When Bi16O25 in I-42m is calculated with r2SCAN meta-GGA, the mean atomic volume is 16.6 Å³/atom. When Co₃AuSn₂ in #164 (spins ferromagnetic) is calculated with DFT (PBEsol) (remark: doubtful), the E_f is 0.03 eV per atom. We ran r2SCAN meta-GGA on Pd2CuSb in Fm-3m and found that its average atomic basin volume of palladium from Bader analysis is 16.6 Å³, its average atomic basin volume of copper from Bader analysis is 11.9 Å³ and its average atomic basin volume of antimony from Bader analysis is 17.8 Å³. When Pd₂Pt₃Zn₃ in #71 is calculated with r2SCAN meta-GGA, the product of resistivity and electron mean free path along the least favourable axis is 22.4 ×10⁻¹⁶ Ω m². When monoclinic CaGa₄O₇ (201̄)/hexagonal boron nitride (0001) is calculated with r²SCAN+rVV10 with HSE06 band edges, the valence band offset of CaGa₄O₇ with respect to BN is -0.882 eV and the conduction band offset of CaGa₄O₇ with respect to BN is -1.91 eV. When palmierite-type strontium orthovanadate is calculated with HSE06 hybrid DFT, the E_f is -2.99 eV per atom. When MgNbPd6 in P4/mmm is calculated with DFT (PBEsol), the lowest q = 0 optical phonon frequency ν_opt (minus sign if imaginary) is 109.8 cm⁻¹, the phonon-induced electrical resistivity parallel to the basal plane at 300 K is 13.87 micro-ohm cm, the e-ph resistivity at 300 K (I ∥ c) is 33.16 micro-ohm cm, the λ is 0.192 and the conduction-electron mean free path at 300 K is 18.53 nm. We ran r²SCAN+rVV10 on hexagonal sodium arsenide (0001) with a hexagonal SrAg₅ (0001) overlayer and found that its closest atomic contact across the interface is 2.67 Å and its interfacial dipole is 1.89 eV. We ran r2SCAN meta-GGA on BaGaH₄I in #12 and found that its H 1s orbital occupancy per atom is 1.2, its band center ε_1s − E_VBM of occupied H states is -2.49 eV, its I 5p orbital occupancy per atom is 5.7 and its band center ε_5p − E_VBM of occupied I states is -0.82 eV. We ran mTASK on ScCoPtGa in #216 and found that its net magnetization is 0.28 μB per atom. When AgCdAsO₄ in #43 is calculated with r2SCAN meta-GGA, the E_f is -1.19 eV per atom. When K₂NiTeO₆ in #146 is calculated with r²SCAN+U shifted to the HSE06 gap, the ordinary refractive index at 589 nm is 2.31 and the RI at 589 nm (along c) is 2.02. When RbCuZrSe₂S in #63 is calculated with r2SCAN meta-GGA, the electric field gradient (EFG) Vzz at rubidium nuclei is 3.90 ×10²¹ V/m², the EFG asymmetry parameter η at the Rb site is 0.36, the abs(CQ) for Rb is 12.6 MHz, the position of the highest-frequency peak in the rubidium NQR spectrum is 6.43 MHz, the electric field gradient (EFG) Vzz at copper nuclei is 2.04 ×10²¹ V/m² and the EFG asymmetry parameter η at the Cu site is 0.72. When mobile electrons in barium ditelluride in #140 is calculated with r²SCAN + SOC (remark: The undoped crystal's own electrons and holes change the coefficient by 10 μV/K or more up to 10¹⁸ per cm³ at 600 K and up to 10¹⁹ at 900 K, and the second set's often at heavier doping and lower temperature too. Those values hang on the gap, and on giving electrons and holes the same relaxation time. r2SCAN usually makes a gap too narrow. HSE06 gives these bands a gap of 1.06 eV), the 300 K Seebeck coefficient when doped to 1e+18 carriers per cubic centimeter is -571 uV/K, the 300 K Seebeck coefficient when doped to 1e+19 carriers per cubic centimeter is -374 uV/K, the 300 K Seebeck coefficient when doped to 1e+20 carriers per cubic centimeter is -193 uV/K and the 300 K Seebeck coefficient when doped to 1e+21 carriers per cubic centimeter is -80 uV/K. When CuTaNbS₄ in #156 is calculated with the RPA on formation and cohesion (on r²SCAN's orbitals), the E_coh (RPA) is 5.22 eV per atom and the compound formation energy from RPA total energies is -1.05 eV per atom. We ran r²SCAN+U on CuCoInO4 in Imma and found that its calculated band gap Eg is 0.26 eV. When InGa₃Sb₄ in #121 is calculated with DFT-LDA, the Debye temperature from elastic constants is 244.8 K. When scheelite-type strontium chromate (at 600 K) is calculated with r2SCAN meta-GGA, the lattice thermal conductivity along the a axis within a single 100 nm grain is 1.6 W/(m K), the single-grain lattice thermal conductivity κl (b axis, 100 nm grain) is 1.6 W/(m K) and the c-axis lattice thermal conductivity of a single 100 nm grain is 1.2 W/(m K). When Na₂Ho₂B₂TeO₁₀ in #14 is calculated with r2SCAN meta-GGA, the electric field gradient (EFG) Vzz at sodium nuclei is -1.03 ×10²¹ V/m², the EFG asymmetry parameter η at the Na site is 0.33, the abs(CQ) for Na is 2.58 MHz, the position of the highest-frequency peak in the sodium NQR spectrum is 1.32 MHz, the electric field gradient (EFG) Vzz at boron nuclei is 2.68 ×10²¹ V/m² and the EFG asymmetry parameter η at the B site is 0.42. When CsPrHgSe₃ in #63 is calculated with r²SCAN+rVV10, the electric field gradient (EFG) Vzz at cesium nuclei is 3.53 ×10²¹ V/m², the EFG asymmetry parameter η at the Cs site is 0.00, the abs(CQ) for Cs is 0.293 MHz and the position of the highest-frequency peak in the cesium NQR spectrum is 0.063 MHz. We ran r2SCAN meta-GGA on CaNbF₇ in #11 and found that its shear modulus of elasticity is 26.2 GPa, its elastic modulus is 69.2 GPa, its Poisson ratio is 0.32, its theoretical density is 4.07 g/cc, its modulus of hydrostatic compression is 63.6 GPa and its universal anisotropy index (5G_V/GR + KV/KR − 6) is 1.9. We ran r2SCAN meta-GGA on Li₂RhGe₂ in #166 and found that its L* is 77, its CIELAB red-green coordinate a* is 5, its b* value is 4 and its CIELAB chroma is 6. We ran r2SCAN meta-GGA on Na₂PbUS₄ in #10 and found that its average net Bader charge per Na atom is 0.87 e, its average net Bader charge per Pb atom is 1.06 e, its average net Bader charge per U atom is 2.11 e and its average net Bader charge per S atom is -1.23 e. We ran r²SCAN with HSE06 band edges on an Inᵢ center in Y₃InO₆ in #148 and found that its zero-phonon line (ZPL) for hole capture at q = +1 is 3.05 eV. We ran TASK on a (0001) thin film of VSn₂ (about 7 Å thick) (remark: doubtful) and found that its workfunction is 3.96 eV. We ran PET-OMat-S (machine-learned potential) on Li₉NS₃ in #221 and found that its lowest q = 0 optical phonon frequency ν_opt (minus sign if imaginary) is 168.0 cm⁻¹, its directionally averaged lattice thermal conductivity κL at 300 K is 3.151 W/(m K) and its Tr(κL)/3 at 300 K with zero isotopic mass variance is 3.167 W/(m K). We ran HSE06+BSE on Rb₃RhH₆ in #225 (-2.4% uniaxial strain along [110], other dimensions held) and found that its index of refraction n at a wavelength of 589 nm accounting for electron-hole attraction is 2.004. When a W_Ti center in ScTiIr in #157 (1 in 9) is calculated with MACE-MPA-0 (machine-learned potential), the substitutional energy is 1.07 eV. We ran r²SCAN+U on NaMn3V4O12 in Im-3 and found that its highest magnetic moment on any atom is 3.62 μB, its net magnetization is 1.05 T, its spin polarization ratio at the Fermi energy (absolute value) is 100 % and its energy gain of the FM state over the most stable alternative spin configuration is 28 meV per magnetic atom. When Cd(SO₂)₂(AsF₆)₂ in #43 is calculated with r2SCAN meta-GGA, the incompressibility is 16 GPa. When the (210) surface of GaAl4As5 in I-4 is calculated with r2SCAN meta-GGA, the surface ionisation energy is 5.53 eV. We ran PET-OMAD-S+D3(BJ) (machine-learned potential) on Cs₄NaLi₃Se₄ in #121 and found that its S-wave velocity of the polycrystalline material is 1.758 km/s and its Debye temperature from elastic constants is 193.8 K.